Calculated properties

GaAlN2 (#156) by r²SCAN => unit-cell volume 43.67 Å³, number of formula units Z 1
ZrCs2F6 (#164) by LDA => unit-cell volume (Z = 1) 158.9 Å³
Ta5VPd2 (P-4m2) by r²SCAN => unit-cell volume 134.4 Å³, number of formula units Z 1
NbNaO3 (#99) by PBEsol => unit-cell volume (Z = 1) 61.74 Å³
hcp Zn (P63/mmc) by PBE+D3(BJ) => unit-cell volume 28.74 Å³, number of atoms in the cell 2, volume per atom 14.37 Å³
NiTl2GeO5 (#2) by r2SCAN+U => unit-cell volume (Z = 4) 514.4 Å³, volume per atom 14.29 Å³
ScZr3 (#221) by PBEsol => unit-cell volume (Z = 1) 89.07 Å³
Pd3PtFe4 (#12) by SevenNet-0 (machine-learned potential) => unit-cell volume (Z = 2) 221.2 Å³
SnNiPtSc (#216) by PET-OMat-S (machine-learned potential) => unit-cell volume 268.7 Å³, number of formula units Z 4, volume per atom 16.79 Å³
In2Au8Sb (#12) by SevenNet-0 (machine-learned potential) => unit-cell volume 455.7 Å³, number of atoms in the cell 22
KS8 (#139) by MACE-MPA-0 (machine-learned potential) => unit-cell volume 585.8 Å³, number of formula units Z 2
Ni2PdGe2 (I4/mmm) by r²SCAN => unit-cell volume 301.4 Å³, number of atoms in the cell 20
Al6Ni6Ti (#71) by r²SCAN => unit-cell volume (Z = 2) 330.2 Å³
WMo2S4Se2 (Cm) by PBE+D3(BJ) => unit-cell volume 325.9 Å³, number of formula units Z 2, volume per atom 18.10 Å³
Zr2ScKO6 (#38) by PBEsol => unit-cell volume 278.6 Å³, number of formula units Z 2
PuCrSr2O6 (#2) by r2SCAN+U => unit-cell volume 133.5 Å³, number of atoms in the cell 10, volume per atom 13.35 Å³
NiPd2Ta (#123) by EAM (force field) (remark: doubtful: it relaxed to a cell whose proportions differ from the given one's by over 8%) => unit-cell volume 58.67 Å³, number of formula units Z 1, volume per atom 14.67 Å³
KNa2YBr3Cl3 (P1) by PBEsol => unit-cell volume 300.7 Å³, number of formula units Z 1
C6Al2Cl10N2S4 (#2) by rVV10 => unit-cell volume (24 atoms) 519.2 Å³
rock-salt VN (Fm-3m) by r²SCAN => unit-cell volume (8 atoms) 69.25 Å³, volume per atom 8.656 Å³
AlZn3Cd2Rh3Ni2 (#107) by r²SCAN => unit-cell volume (22 atoms) 306.2 Å³
MgGa2S3Te (P1) by PET-OMat-S (machine-learned potential) => unit-cell volume 178.1 Å³, number of atoms in the cell 7
AgZnGaTe3 (Cm) by r²SCAN => unit-cell volume (Z = 2) 360.1 Å³
In4AlN3P2 (R3m) by PET-OMat-S (machine-learned potential) => unit-cell volume (hexagonal axes, Z = 3) 556.5 Å³
HgCdTe2 (#156) by rev-vdW-DF2 => unit-cell volume 142.7 Å³, number of formula units Z 1, volume per atom 35.68 Å³
Cu4BiO3 (#9) by r2SCAN+rVV10 => unit-cell volume (Z = 20) 2123 Å³
Ir7Ta (#225) by MS-B86bl => unit-cell volume (Z = 4) 457.3 Å³
Bi2CaRbO6 (#26) by r²SCAN => unit-cell volume 297.4 Å³, number of formula units Z 2
Cd2Mg2AsSe2I (#1) by HSE06 => unit-cell volume 239.9 Å³, number of atoms in the cell 8
FeCo6Ni2 (Immm) by SevenNet-l3i5 (machine-learned potential) => unit-cell volume 195.9 Å³, number of formula units Z 2, volume per atom 10.88 Å³
LiTaTe2 (P63/mmc) by WC => unit-cell volume (Z = 2) 176.8 Å³, volume per atom 22.10 Å³
Co4Nb3Ge4 (#71) by SevenNet-l3i5 (machine-learned potential) => unit-cell volume (Z = 2) 310.3 Å³, volume per atom 14.11 Å³